Calculated properties

Q: What does r2SCAN give for La2Ga3Ge4 (Cmce)?
A: The mean La Bader volume is 22.2 Å^3, the mean Ga Bader volume is 17.5 Å^3 and the mean Ge Bader volume is 23.6 Å^3.

Task: estimate the r2SCAN result for Ca$_3$Ta$_3$NbN$_8$ (R$\bar{3}$m, rhombohedral).
Answer: mean Ca Bader volume 11.6 Å^3, mean Ta Bader volume 10.4 Å^3, mean Nb Bader volume 9.9 Å^3 and mean N Bader volume 14.2 Å^3

Q: What does r2SCAN+rVV10 give for C$_4$H$_{14}$Br$_2$N$_2$ (P2$_1$/c, monoclinic)?
A: The mean C Bader volume is 8.2 Å^3, the mean H Bader volume is 5.1 Å^3, the mean N Bader volume is 13.0 Å^3 and the mean Br Bader volume is 42.3 Å^3.

Task: estimate the r2SCAN result for KNa$_4$H$_5$ (C2/m, monoclinic).
Answer: mean K Bader volume 21.2 Å^3, mean Na Bader volume 10.3 Å^3 and mean H Bader volume 18.7 Å^3

Q: What does r2SCAN give for Sc$_2$RuAg (P4/mmm, tetragonal)?
A: The mean Sc Bader volume is 11.1 Å^3, the mean Ru Bader volume is 24.9 Å^3 and the mean Ag Bader volume is 25.7 Å^3.

Q: What does r2SCAN give for IrCuIn$_2$ (Amm2, orthorhombic)?
A: The mean Ir Bader volume is 20.9 Å^3, the mean Cu Bader volume is 14.3 Å^3 and the mean In Bader volume is 17.0 Å^3.

Q: What does r2SCAN give for Ag3Au4In2 (C2/m)?
A: The mean Ag Bader volume is 16.7 Å^3, the mean Au Bader volume is 20.4 Å^3 and the mean In Bader volume is 16.3 Å^3.

Task: estimate the r2SCAN+rVV10 result for EuInCl$_3$ (Cmcm, orthorhombic).
Answer: mean Eu Bader volume 20.1 Å^3, mean In Bader volume 29.6 Å^3 and mean Cl Bader volume 32.6 Å^3